First-principles data

Q: What does r²SCAN with HSE06 band edges give for a Br_N center in wurtzite gallium(III) nitride (remark: further charges may be stable)?
A: The (2+/1+) defect level above the top of the valence band is 3.09 eV, the (2+/1+) defect level below the bottom of the conduction band is 0.11 eV, the (1+/0) defect level above the top of the valence band is 3.17 eV and the (1+/0) defect level below the bottom of the conduction band is 0.03 eV.

Q: What does HSE06 give for Ba on K's site in K2LiGaF6 in Fm-3m?
A: The (1+/1−) defect level above the top of the valence band is 7.59 eV and the (1+/1−) defect level below the bottom of the conduction band is 1.44 eV.

Q: What does r²SCAN give for Ta on Hf's site next to a vacancy of Zr in HfZrO4 in Pc (an ordered alloy) (remark: the host may rearrange around Ta_Hf–v_Zr(0); Ta_Hf–v_Zr can rearrange into a lower defect)?
A: The (0/1−) defect level above the top of the valence band is 0.92 eV.

Task: estimate the PBE0 result for the S_O–N_i center in baddeleyite-type hafnium dioxide (remark: S_O–N_i(+3) can rearrange into a lower defect; S_O–N_i(+1) can rearrange into a lower defect; S_O–N_i can rearrange into a lower defect; a level of S_O–N_i may be missing).
Answer: (3+/1+) defect level above the top of the valence band 2.28 eV

Task: estimate the HSE06 result for a V_Al center in orthorhombic AuAlSe2 in Ibam, No. 72.
Answer: (0/1−) defect level above the top of the valence band 0.07 eV, (0/1−) defect level below the bottom of the conduction band 1.97 eV, (1−/2−) defect level above the top of the valence band 0.90 eV, (1−/2−) defect level below the bottom of the conduction band 1.13 eV, (2−/3−) defect level above the top of the valence band 1.04 eV and (2−/3−) defect level below the bottom of the conduction band 1.00 eV

Task: estimate the HSE06 result for P on S's site in Ag3NbS4 in P-43m (remark: further charges may be stable).
Answer: (0/1−) defect level above the top of the valence band 0.93 eV and (0/1−) defect level below the bottom of the conduction band 1.63 eV

Q: What does r²SCAN with HSE06 band edges give for a Ga_Zn center in tetragonal AgZn2GaSe4 in I-42m, No. 121?
A: The (1+/0) defect level above the top of the valence band is 1.82 eV and the (1+/0) defect level below the bottom of the conduction band is 0.02 eV.

Task: estimate the r²SCAN with HSE06 band edges result for S vacancy in Ta2Ni3S8 in Pbam (site 4h at 0.08 0.36 0.5) (remark: further charges may be stable).
Answer: (1+/0) defect level above the top of the valence band 0.64 eV and (1+/0) defect level below the bottom of the conduction band 0.45 eV

Task: estimate the HSE06 result for a Li_Mg center in rhombohedral MgSn(BO3)2 in R-3, No. 148 (remark: further charges may be stable).
Answer: (0/1−) defect level above the top of the valence band 0.78 eV and (0/1−) defect level below the bottom of the conduction band 5.06 eV

Task: estimate the HSE06 result for a N_O center in tetragonal NaI3O8 in P-4, No. 81 (site 4h at 0.09 0.73 0.14) (remark: further charges may be stable).
Answer: (3+/2+) defect level above the top of the valence band 1.44 eV, (3+/2+) defect level below the bottom of the conduction band 3.21 eV, (2+/1−) defect level above the top of the valence band 1.97 eV and (2+/1−) defect level below the bottom of the conduction band 2.68 eV

Q: What does r²SCAN+rVV10 with HSE06 band edges give for Zn on Sb's site in SrZn2Sb2 in P-3m1?
A: The (1+/0) defect level above the top of the valence band is 0.11 eV, the (1+/0) defect level below the bottom of the conduction band is 0.26 eV, the (0/1−) defect level above the top of the valence band is 0.20 eV and the (0/1−) defect level below the bottom of the conduction band is 0.18 eV.

Q: What does r²SCAN+rVV10 with HSE06 band edges give for a V_S center in triclinic Sb8Se3S9 in P-1, No. 2 (site 2i at 0.48 0.81 0.21) (remark: further charges may be stable)?
A: The (2+/0) defect level above the top of the valence band is 0.98 eV and the (2+/0) defect level below the bottom of the conduction band is 0.70 eV.

Q: What does HSE06 give for Sr on Ag's site in Ag2Ga2TeSe3 in C2?
A: The (1+/0) defect level above the top of the valence band is 1.35 eV and the (1+/0) defect level below the bottom of the conduction band is 0.01 eV.

Q: What does r²SCAN give for the S_N–V_N center in w-aluminum nitride (remark: S_N–v_N(+4) may not be converged)?
A: The (4+/3+) defect level above the top of the valence band is -0.23 eV.

Q: What does HSE06 give for Ag on Si's site in amorphous Hf2Si2O5N2 (mean over sites) (remark: this method failed its lab check in oxides; a learned potential made the glass; the carrier often lies away from the defect)?
A: The (1−/2−) defect level above the top of the valence band is 2.29 eV, the (1−/2−) defect level below the bottom of the conduction band is 2.10 eV, the (1−/3−) defect level above the top of the valence band is 2.19 eV and the (1−/3−) defect level below the bottom of the conduction band is 2.20 eV.

Task: estimate the DD-RSH-CAM result for Li on Cd's site in Mg5CdO6 in C2/m (remark: further charges may be stable).
Answer: (1+/0) defect level above the top of the valence band 0.92 eV, (1+/0) defect level below the bottom of the conduction band 5.32 eV, (0/1−) defect level above the top of the valence band 1.29 eV and (0/1−) defect level below the bottom of the conduction band 4.95 eV

Task: estimate the r²SCAN+rVV10 with HSE06 band edges result for a H_i center in tetragonal CdIn2GeAs4 in I-42m, No. 121.
Answer: (1+/0) defect level above the top of the valence band 0.46 eV and (1+/0) defect level below the bottom of the conduction band 0.00 eV

Q: What does HSE06 give for a Li_Ca center in ekanite (Ca2ThSi8O20) (remark: further charges may be stable)?
A: The (0/1−) defect level above the top of the valence band is 1.11 eV and the (0/1−) defect level below the bottom of the conduction band is 5.68 eV.

Q: What does HSE06 give for Fe on Dy's site in Dy3AgGeS7 in P63 (remark: 4f levels left out)?
A: The (2+/0) defect level above the top of the valence band is 0.34 eV, the (2+/0) defect level below the bottom of the conduction band is 2.59 eV, the (0/1−) defect level above the top of the valence band is 0.50 eV, the (0/1−) defect level below the bottom of the conduction band is 2.43 eV, the (1−/2−) defect level above the top of the valence band is 2.77 eV and the (1−/2−) defect level below the bottom of the conduction band is 0.16 eV.

Task: estimate the r²SCAN result for the Al_Si–Te_Si center in silicon-I.
Answer: (1+/0) defect level above the top of the valence band 0.72 eV

Q: What does DD-RSH-CAM give for N on Se's site in Cu2HgGeSeS3 in Cm?
A: The (0/1−) defect level above the top of the valence band is 0.87 eV and the (0/1−) defect level below the bottom of the conduction band is 0.39 eV.

Q: What does HSE06 give for a V_O center in triclinic KNa2P3O9 in P-1, No. 2 (site 2i at 0.26 0.58 0.87) (remark: further charges may be stable; From another starting structure this defect rearranged the whole cell, so a lower form exists, its energies are upper limits, and its levels may be wrong)?
A: The (2+/1+) defect level above the top of the valence band is 1.89 eV, the (2+/1+) defect level below the bottom of the conduction band is 5.27 eV, the (1+/0) defect level above the top of the valence band is 1.91 eV and the (1+/0) defect level below the bottom of the conduction band is 5.24 eV.

Q: What does DD-RSH-CAM give for a Nb_W center in monoclinic YWN3 in P21/m, No. 11 (remark: further charges may be stable)?
A: The (3+/1−) defect level above the top of the valence band is 0.87 eV and the (3+/1−) defect level below the bottom of the conduction band is 1.90 eV.

Q: What does PBE0 give for the Ge_Zr–F_i center in m-zirconium oxide (remark: Ge_Zr–F_i can rearrange into a lower defect)?
A: The (0/1−) defect level above the top of the valence band is 2.00 eV and the (1−/3−) defect level above the top of the valence band is 4.24 eV.

Task: estimate the HSE06 result for a V_H center in monoclinic calcium tartrate in C2/c, No. 15 (site 8f at 0.23 0.22 0.89).
Answer: (1+/0) defect level above the top of the valence band 2.60 eV, (1+/0) defect level below the bottom of the conduction band 3.71 eV, (0/1−) defect level above the top of the valence band 3.76 eV and (0/1−) defect level below the bottom of the conduction band 2.55 eV

Task: estimate the DD-RSH-CAM result for S on N's site in Ca3VN3 in Cmcm (site 8g at 0.19 0.62 0.25).
Answer: (1+/0) defect level above the top of the valence band 1.23 eV and (1+/0) defect level below the bottom of the conduction band 1.09 eV

Q: What does HSE06 give for a Ni_W center in orthorhombic WMoS4 in Cmm2, No. 35?
A: The (1+/0) defect level above the top of the valence band is 0.05 eV, the (1+/0) defect level below the bottom of the conduction band is 1.48 eV, the (0/1−) defect level above the top of the valence band is 0.57 eV, the (0/1−) defect level below the bottom of the conduction band is 0.96 eV and the (1−/2−) defect level above the top of the valence band is 1.09 eV.

Task: estimate the r²SCAN result for a Si_Sc center in melt-quenched amorphous O60Sc40 (mean over sites) (remark: the same calculation in HSE06 failed its lab check; a learned potential made the glass).
Answer: (1+/0) defect level above the top of the valence band 4.00 eV, (0/1−) defect level above the top of the valence band 3.79 eV and (1+/1−) defect level above the top of the valence band 3.89 eV

Task: estimate the HSE06 result for Cd vacancy in CdZnSe2 in P-4m2 (remark: further charges may be stable).
Answer: (2+/0) defect level above the top of the valence band 0.39 eV, (2+/0) defect level below the bottom of the conduction band 1.45 eV, (0/2−) defect level above the top of the valence band 0.70 eV and (0/2−) defect level below the bottom of the conduction band 1.14 eV

Q: What does DD-RSH-CAM give for Se vacancy in Ca5SeS4 in C2/m (remark: further charges may be stable)?
A: The (2+/1+) defect level above the top of the valence band is 2.03 eV, the (2+/1+) defect level below the bottom of the conduction band is 1.97 eV, the (1+/0) defect level above the top of the valence band is 3.07 eV and the (1+/0) defect level below the bottom of the conduction band is 0.93 eV.

Task: estimate the DD-RSH-CAM result for a V_Te center in tetragonal BaAgTeF in P4/nmm, No. 129.
Answer: (2+/1+) defect level above the top of the valence band 0.84 eV, (2+/1+) defect level below the bottom of the conduction band 2.27 eV, (1+/0) defect level above the top of the valence band 0.85 eV, (1+/0) defect level below the bottom of the conduction band 2.26 eV, (0/1−) defect level above the top of the valence band 2.60 eV and (0/1−) defect level below the bottom of the conduction band 0.51 eV

Task: estimate the r²SCAN with HSE06 band edges result for an Al_i center in tetragonal aluminium sulphide (remark: further charges may be stable).
Answer: (3+/1+) defect level above the top of the valence band 2.04 eV and (3+/1+) defect level below the bottom of the conduction band 0.54 eV